Simulation summary

Q: What does r²SCAN give for Ir2TiGe (space group I4/mmm)?
A: The absorption cross section per unit volume of a small sphere in water from 400 to 700 nm is 7.0 μm²/μm³ and the absorption cross section per unit volume of a small sphere in water from 700 to 1350 nm is 2.9 μm²/μm³.

Task: estimate the r²SCAN result for Ru2RhGa3 (space group Cmmm, #65).
Answer: absorption cross section per unit volume of a small sphere in water from 400 to 700 nm 17 μm²/μm³ and absorption cross section per unit volume of a small sphere in water from 700 to 1350 nm 10 μm²/μm³